Calculated properties

Within HSE06, monoclinic SiP [C2/m] (anion: P) is found to have a reaction energy for hydrolysis to PH3 of -1.47 eV per H₂O.